trigonal Zn2Cd6S7Se in P3m1 by TASK → mean electron effective mass 0.21 m_e
orthorhombic BaAgAmSe3 in Cmcm by r2SCAN+rVV10 → field gradient Vzz (Ag) -2.45 ×10²¹ V/m², field gradient's asymmetry (Ag) 0.95, field gradient Vzz (Ba) -1.32 ×10²¹ V/m², field gradient's asymmetry (Ba) 0.01, quadrupole coupling size (Ba) 7.55 MHz, highest NQR line (Ba) 3.77 MHz
orthorhombic YPdAu2 in Pmmn, (010) slab, terminated by half a layer of Au over YPd by r2SCAN meta-GGA → outer atoms move out from slab middle (Au) -0.11 Å
monoclinic Zn2SeO5 in C2/c by r2SCAN for the defects, against the other code's G0W0 band edges → n-type doping limit below G0W0's conduction-band bottom 0.05 eV
monoclinic Sc6GeAs2Se3 in C2/m by r2SCAN meta-GGA → colour CIELAB (L*) 66, colour CIELAB (a*) 0.00, colour CIELAB (b*) 2, colour CIELAB (C*) 2
Ba2Ca2Sb2Se in I4/mmm by DFT-LDA → hole mass (harmonic mean over directions) 0.388 m_e
tetragonal Cs4RbCuO2S in P4/mmm by MACE-MPA-0 (machine-learned potential) → elastic constant C44 3.87 GPa, Poisson's ratio (Hill average) 0.338, longitudinal speed of sound in a polycrystal 2.894 km/s, transverse speed of sound in a polycrystal 1.431 km/s, elastic Debye temperature 145.7 K
rhombohedral Rb4CdCl6 in R-3c by r2SCAN+rVV10 → mean Bader charge (Rb) 0.86 e, mean Bader charge (Cd) 1.19 e, mean Bader charge (Cl) -0.77 e
SnSbO4 in Cmmm by r2SCAN meta-GGA → electron mass (along c) 0.54 m_e, electron mass (along b) 0.73 m_e, electron mass (along a) 0.99 m_e
orthorhombic BaTb2S4 in Pnma, La_Ba center by HSE06 hybrid DFT (remark: 4f levels left out) → transition level above valence band (+1/0) 2.55 eV, transition level below conduction band (+1/0) 0.03 eV
BaAg2ZnF8 in P-1 by r2SCAN meta-GGA → field gradient Vzz (Ag) -9.81 ×10²¹ V/m², field gradient's asymmetry (Ag) 0.42, field gradient Vzz (Ba) 13.5 ×10²¹ V/m², field gradient's asymmetry (Ba) 0.84, quadrupole coupling size (Ba) 77.3 MHz, highest NQR line (Ba) 42.9 MHz
Mg2GeO4 in Imma by rigid-ion Morse (force field) → lowest optical phonon at the zone centre (negative if imaginary) 154.0 cm⁻¹